Simulation summary

With DFT-PBEsol, we obtain for GeC (germanium carbide) [R3m, rhombohedral] (on the lattice of SiC) a hole effective mass (harmonic mean over directions) of 0.519 m₀. With LMBJ, we obtain for AlI₈InY₂ [P1̄, triclinic] a hole effective mass (harmonic mean over directions) of 0.501 m₀. Calculations on Cd₇STe₆ [R3m, rhombohedral] with DFT-PBEsol yield a hole effective mass (harmonic mean over directions) of 0.131 m₀. Calculations on Cs₂H₂Pd [Pnnm, orthorhombic] with DFT-HSE06 (remark: doubtful) yield a hole effective mass (harmonic mean over directions) of 1.792 m₀. With TASK, we obtain for GeSi₆Sn [I4̄, tetragonal] (-1.2% biaxial strain in the (100) plane) a hole effective mass (harmonic mean over directions) of 0.186 m₀. Calculations on C₄H₂₀B₄Cl₂N₂O₆ [P1̄, triclinic] (+2.4% uniaxial strain along [010], other dimensions held) with r2SCAN+D3(BJ) (remark: doubtful) yield a hole effective mass (harmonic mean over directions) of 6.985 m₀. With DFT (LDA), we obtain for Sn4GeTe5 [I4] (remark: doubtful) a hole effective mass (harmonic mean over directions) of 0.089 m₀. Calculations on BaLiSe₃Y [Cmcm, orthorhombic] with DFT-PBEsol yield a hole effective mass (harmonic mean over directions) of 0.482 m₀. Calculations on Ge₂HfO₆Sr [F4̄3m, cubic] with DFT-PBEsol (remark: doubtful) yield a hole effective mass (harmonic mean over directions) of 1.312 m₀. Calculations on In₃NaP₂Te₂ [P4̄m2, tetragonal] with WC (remark: doubtful: the gap is so narrow that the bands may be inverted) yield a hole effective mass (harmonic mean over directions) of 0.799 m₀. With DFT-HSE06, we obtain for Se₃TeZn₄ [Cm, monoclinic] a hole effective mass (harmonic mean over directions) of 0.409 m₀, an arithmetic mean of the Voigt and Reuss shear moduli of 11.04 GPa, an isotropic Young's modulus in the Voigt–Reuss–Hill (VRH) scheme of 29.91 GPa, a maximum phonon frequency at Γ (simulation cell) of 245.5 cm-1, a mixing energy relative to ZnSe and ZnTe in the I4/m structure of 12.49 meV per atom and a VRH Poisson's ratio of 0.354. With rVV10, we obtain for AlGaIn₂O₆ [Cm, monoclinic] (remark: doubtful) a hole effective mass (harmonic mean over directions) of 1.653 m₀. Calculations on ThZr2O6 [C2/m] with DFT-PBEsol (remark: doubtful) yield a hole effective mass (harmonic mean over directions) of 1.212 m₀. Calculations on NaSSb [P2₁/m, monoclinic] with TASK (remark: doubtful) yield a hole effective mass (harmonic mean over directions) of 0.181 m₀. With DFT-r2SCAN, we obtain for AlGaIn₆N₈ [P3m1, trigonal] a hole effective mass (harmonic mean over directions) of 0.201 m₀. Calculations on MoS₃ (molybdenum(VI) sulfide) [Pnma, orthorhombic] (+1.2% biaxial strain in the (001) plane) with non-SCC DFTB+LJ (tight binding) (remark: doubtful) yield a hole effective mass (harmonic mean over directions) of 2.635 m₀.